r²SCAN shifted to the HSE06 gap gives Ba6Na2O15Si4 in P2_1/c a refractive index extrapolated to infinite wavelength of 1.74, a high-frequency relative permittivity of 3.04, a n(589 nm) of 1.76, a zero-frequency electronic birefringence Δn(0) of 0.012, a birefringence at 589 nm of 0.013 and a constringence of 55. r²SCAN+rVV10 gives a film of Os (0001) on delafossite-type PtCoO2 (01−12) a W_sep of 2.64 J/m2, a metal–substrate work of adhesion Wa (not exceeding 2σ_metal) of 2.64 J/m2, a contact angle of 106 ° and an interface spacing of 1.98 angstrom. r²SCAN predicts that In3Mg3NiPt2 in P-62m has a minimum nickel–indium bond distance d_min of 2.60 angstrom, a minimum platinum–indium bond distance d_min of 2.79 angstrom and a minimum magnesium–platinum bond distance d_min of 2.84 angstrom. r²SCAN predicts that Zr5In4Ga in P4/mmm has a zirconium 4d occupation number per atom of 3.1, an occupied Zr 4d band center relative to the Fermi level of -1.61 eV, an indium 5s occupation number per atom of 1.1, an occupied In 5s band center relative to the Fermi level of -6.15 eV, an indium 5p occupation number per atom of 2.3 and an occupied In 5p band center relative to the Fermi level of -2.78 eV. r²SCAN predicts that MoP2V in Imm2 has a V-3d N(EF) per eV per V atom of 1.04, a Mo-4d N(EF) per eV per Mo atom of 0.67 and a P-3p N(EF) per eV per P atom of 0.11. r²SCAN+rVV10 predicts that the (310) surface of Ge2O6Sn in C2/c (remark: perhaps lowered by a distortion) has a surface formation energy of 1.17 J/m2. r²SCAN+rVV10 predicts that Hg3In2Se6 in R3 has a ΔEf of -0.44 eV/atom. HSE06 gives Sr3Sn2O7 in Cmc21 a computed smallest direct band-gap energy Eg,dir of 4.30 eV, a density ρ of 5.99 g/cm³ and an energy above the convex hull of competing phases of -1 meV per atom. r²SCAN+rVV10 gives RbFeSeS in Immm an energy separation to the next valence band of the same spin of 0.16 eV. r²SCAN predicts that W5Mn in Cmmm has an average net Bader charge per W atom of -0.05 e and an average net Bader charge per Mn atom of 0.24 e. r²SCAN+U gives As3MnO9 in C222_1 an electron density-of-states effective mass of 2.3 m0, an effective density of states in the conduction band at room temperature of 8.7e+19 cm^-3, an E(next same-spin CB) − E(lowest CB) of 0.01 eV, a hole effective mass mh* of 10 m0, a hole DOS effective mass of 7.9 m0 and a VB effective density of states at room temperature of 5.5e+20 cm^-3. r²SCAN predicts that the (211) surface of Mg6O8Ti in Fm-3m has a surface formation energy of 2.05 J/m2. r²SCAN+U gives Mo2O6W in P4_2/mnm a distance to the convex hull of 0.0 meV per atom and a density ρ of 7.33 g/cm³. r²SCAN gives CoTa4S8 in P63/mmc a net magnetization of 0.00 Bohr magnetons per atom. r²SCAN+rVV10 gives tetragonal Ti5Si4 (001)/tetragonal Sr4P2O (001) a shortest interfacial contact distance of 2.48 angstrom and a potential step due to the interface dipole of 1.49 eV. r²SCAN gives CrHfSi in Pnma a volume dependence of the magnetic moment, ∂ln m/∂ln V of 1.78 and a modulus of hydrostatic compression of 132 GPa. r²SCAN+U predicts that Co2Na3O6Sb in C2/m has a u_rms(Sb) along a at 298 K of 0.055 angstrom, a Sb rms displacement from equilibrium along b, ⟨u_b²⟩^(1/2), at 298 K of 0.054 angstrom, a r.m.s. amplitude of thermal vibration of Sb along the c-axis at T = 298 K of 0.060 angstrom, a u_rms(O) along a at 298 K of 0.074 angstrom, an O rms displacement from equilibrium along b, ⟨u_b²⟩^(1/2), at 298 K of 0.074 angstrom and a r.m.s. amplitude of thermal vibration of O along the c-axis at T = 298 K of 0.076 angstrom. r²SCAN predicts that Sr2AgSi3 in Fmmm has a C44 of 35.7 GPa, a C55 of 62.5 GPa and a C66 of 35.1 GPa. HSE06 + SOC predicts that valence-band holes in Ba3O6PtZn in R-3c has a (PF/τ)_max (300 K) of 13 ×10¹⁰ W/(m K² s), a (PF/τ)_max (600 K) of 12 ×10¹⁰ W/(m K² s) and a (PF/τ)_max (900 K) of 11 ×10¹⁰ W/(m K² s). r²SCAN predicts that Hg3Sb4Sc2 in P-43m (+3.6% [110] uniaxial strain, lateral dimensions fixed) has an electron band mass of 0.10 m0. r²SCAN+rVV10 predicts that P63/mmc AuSn(10-11) on P-3m1 MgI2(0001) has a shortest interfacial contact distance of 3.09 angstrom and a potential step due to the interface dipole of 0.599 eV. r²SCAN+U predicts that Na2UV2O6 in C2/m has a distance to the convex hull of 105 meV per atom and a density ρ of 5.61 g/cm³. r²SCAN gives Al2AuSc2 in P4/mbm a L* of 75, a redness (a*) of -2, a CIE b* of -2 and a chroma (C*ab) of 3. r²SCAN+rVV10 with HSE06 band edges predicts that a perovskite NdScO3 (100)/rhombohedral SrCN2 (01-12) heterostructure (remark: 4f levels left out) has a VBM of the film relative to the substrate of -1.42 eV and a CBM of the film relative to the substrate of 0.29 eV.